DFT results

1. YCo$_2$B$_2$ (I4/mmm, no. 139): r2SCAN electron-phonon resistivity at 300 K 13 μΩ-cm
2. HfMoP (P$\bar{6}$2m, no. 189): r2SCAN electron-phonon resistivity at 300 K 44 μΩ-cm
3. Y$_3$GaN (Pm$\bar{3}$m, no. 221): r2SCAN electron-phonon resistivity at 300 K 27 μΩ-cm
4. Ti$_2$TaB$_6$ (P6/mmm, no. 191): PBEsol electron-phonon resistivity at 300 K 5 μΩ-cm
5. Pt$_5$Ge$_2$ (C2/c, no. 15): r2SCAN electron-phonon resistivity at 300 K 43 μΩ-cm
6. Mg$_2$ZnAl$_3$ (P6$_3$/mmc, no. 194): r2SCAN electron-phonon resistivity at 300 K 11 μΩ-cm
7. Au$_2$InSn$_3$ (P$\bar{4}$m2, no. 115): PBEsol electron-phonon resistivity at 300 K 19 μΩ-cm
8. Li$_2$AgSn (F$\bar{4}$3m, no. 216): PBEsol+SOC electron-phonon resistivity at 300 K 9 μΩ-cm